formula; space group; theory; result
Na2TcI6; R-3; r²SCAN+rVV10; conduction-band effective mass 2.90 m_e
BaPt2S4; P21/m; HSE06; calculated bandgap 2.1 eV
Pb6SeS5; C2/m; r²SCAN+rVV10; "mean Pb on-site force constant 51 N/m; mean Se on-site force constant 66 N/m; mean S on-site force constant 54 N/m"
In2IrZn; #194; r2SCAN; formation enthalpy -0.2 eV per atom
V2S9; C2/c; r²SCAN+rVV10; "S–S nearest-neighbor distance 2.02 angstrom; V–S nearest-neighbor distance 2.36 angstrom"
Cs2Ga6Ge3S14; #164; r²SCAN+rVV10; "in-plane (ab) electron effective mass 0.33 m_e; electron effective mass along the c axis 45 m_e"
BaCl4KLi; #11; HSE06; calculated bandgap 6.4 eV
Ba3O9ScSn2; #164; r2SCAN; "molecular-field ordering temperature 95 K; Curie–Weiss temperature 95 K; magnon bandwidth 623 meV"
CCu2La6; #14; r2SCAN; "principal EFG component Vzz at the Cu site 3.61 ×10²¹ V/m²; quadrupole asymmetry parameter for copper 0.31; magnitude of e²qQ/h at the Cu site 19.2 MHz; highest Cu NQR frequency 9.74 MHz; principal EFG component Vzz at the C site 0.30 ×10²¹ V/m²; quadrupole asymmetry parameter for carbon 0.87"
Co2La2Ni; #12; r2SCAN; worst-axis resistivity scaling figure of merit ρ0 × λ 41.6 ×10⁻¹⁶ Ω m²
Ga2Rh4ScV; #123; r2SCAN; volume 14 A^3/atom
ClCsI2Ti; #63; r²SCAN+U+rVV10; calculated bandgap 2.1 eV
F4N2O2Zn(100) slab; #59; r²SCAN+rVV10; E_surf 0.2 J m⁻²
Br4Mn; #15; r²SCAN+U+rVV10; net spin moment 0.6 Bohr magnetons per atom
Y2SbAs; P63/mmc; r²SCAN+rVV10; calculated band gap with SOC 0.00 eV
CaV(PO4)2; C2/m; r²SCAN+U; formation enthalpy -2.8 eV per atom